HSE06 hybrid DFT gives Al3B2As5 (No. 160) (under biaxial strain of -1.2% in the (10-10) plane) a lattice constant c of 46.36 Å, a density of 4.221 g/cm³, a mean distance to the nearest neighbour of 2.225 Å, a shortest distance from B to its first shell of neighbours of 2.048 Å, a longest distance from B to its first shell of neighbours of 2.272 Å and a strain normal to the (10-10) plane of 0.699 %. r2SCAN meta-GGA predicts that Sr5NbN5 (Pbcm) (at 300 K) has a cubic forces at classical thermal displacements percent of harmonic of 15, a four phonon percent of heat carrying phonons scattering of 6 and a tunnelling percent of conductivity of 17. r2SCAN meta-GGA gives CaIrGa3Al (No. 51) a states at the Fermi level per eV per atom of its element (Ca 3d) of 0.17, a states at the Fermi level per eV per atom of its element (Ir 5d) of 0.20, a states at the Fermi level per eV per atom of its element (Ga 4s) of 0.017, a states at the Fermi level per eV per atom of its element (Ga 4p) of 0.21 and a states at the Fermi level per eV per atom of its element (Al 3p) of 0.11. r2SCAN+U+rVV10 predicts that hexagonal RbMnCl3 (P63/mmc) has a mean Bader charge (Rb) of 0.89 e, a mean Bader charge (Mn) of 1.45 e and a mean Bader charge (Cl) of -0.78 e. r2SCAN+rVV10 predicts that CsCe2CuS4 (No. 63) has an electron mass (along a) of 0.62 m_e, an electron mass (along b) of 1.2 m_e and an electron mass (along c) of 9.8 m_e. r2SCAN meta-GGA gives ReNi(1 0 0) (No. 123) (NSP calculation) a work function of 4.8 eV. r2SCAN meta-GGA predicts that La2Pd3Zn2 (C2/m) has a width of hyperbolic range of 0.00 eV and a mean interband ε2 from 800 to 2500 nm of 39. the learned potential PET-OMATPES, at its own relaxed structure and not DFT's predicts that V2WO7 (No. 4) has a volume in a learned potential, at its own relaxed structure of 10.69 Å³ per atom, a formation energy in a learned potential, at its own relaxed structures of -2.431 eV per atom and an energy above rivals in a learned potential, at its own relaxed structures of 20 meV per atom.